Simulation summary

Formula & Symmetry & Functional & Remark & Result \\
\hline
Cd3ZnSeTe3 & R3m & LDA & - & cell volume V (hexagonal axes) 722.8 Å³; number of formula units Z 3 \\
BeZnSnPbP4 & I-4 & GGA-PBEsol & - & volume of the unit cell 341.9 Å³; number of atoms in the cell 16 \\
Cu2Ag & I4/mmm & CHGNet 0.3.0 (machine-learned potential) & doubtful: it relaxed to a cell whose proportions differ from the given one's by over 8% & unit-cell volume (Z = 2) 83.61 Å³ \\
Ga5AlSr4 & Amm2 & GGA-PBEsol & - & volume of the conventional unit cell 547.4 Å³; number of formula units Z 2 \\
Pt2Al3 & P63/mmc & LAK & - & unit cell volume 172.6 Å³; number of formula units Z 2 \\
NiRu & P4/mmm & r²SCAN & - & unit cell volume (Z = 1) 24.16 Å³ \\
IrMg3Sr & P4/nmm & r²SCAN & - & cell volume 257.9 Å³; number of formula units Z 2 \\
InKS2 & C2/c & GGA-PBEsol & - & cell volume V 1775 Å³; number of formula units Z 16; volume per atom 27.74 Å³ \\
Sc2S3 & Fddd & r²SCAN+rVV10 & - & volume of the unit cell (Z = 16) 1684 Å³; volume per atom 21.05 Å³ \\
wurtzite zinc sulfide & P6_3mc & GGA-PBEsol & - & conventional cell volume (Z = 2) 76.83 Å³ \\
TiAg3KSe4 & P-43m & r²SCAN & - & cell volume V (9 atoms) 261.8 Å³ \\
GaAl3Ca2Te8 & C2 & GGA-PBEsol & doubtful: it relaxed to a cell whose proportions differ from the given one's by over 8% & conventional cell volume 894.8 Å³; number of atoms in the cell 28 \\